DFT results

| formula | method | remark | Cahill–Pohl κ_min at 300 K [W m-1 K-1] | κ_min (Cahill-Pohl, high-T limit) [W m-1 K-1] | vL [km s⁻¹] | S-wave velocity [km s⁻¹] |
|---|---|---|---|---|---|---|
| glassy Te0.65Sb0.35 | r2SCAN+rVV10 | a learned potential made the glass; its conductivities tend to be high | 0.23 | 0.24 | 2.23 | 1.16 |
| amorphous Sb60S40 | r2SCAN+rVV10 | a learned potential made the glass; its conductivities tend to be high | 0.31 | 0.32 | 2.56 | 1.41 |
| glassy SiBCH (atomic ratio Si:B:C:H = 37:18:5:40, mass density 1.777 g cm⁻³) | r2SCAN+rVV10 | a learned potential made the glass; the alloy has partly unmixed | 1.2 | 1.4 | 6.38 | 3.67 |
| glassy BCNH (atomic ratio B:C:N:H = 20:12:18:50, mass density 2.376 g cm⁻³) | r2SCAN+rVV10 | a learned potential made the glass; the glass is under strong stress | 2.1 | 5.3 | 12.8 | 6.84 |
| glassy Sn0.38Zn0.34Ga0.28O1.52 | r2SCAN+rVV10 | a learned potential made the glass | 0.99 | 1.1 | 5.24 | 2.68 |
| glassy ZrTiOx (Zr:Ti = 53:47) | r2SCAN+rVV10 | a learned potential made the glass | 1.1 | 1.3 | 6.24 | 3.24 |
| amorphous Ge8Se92 | r2SCAN+rVV10 | a learned potential made the glass; its conductivities tend to be high | 0.23 | 0.23 | 1.98 | 1.04 |
| amorphous Zr56Hf23La13Si8 oxide | r2SCAN+rVV10 | a learned potential made the glass | 0.97 | 1.1 | 5.37 | 2.80 |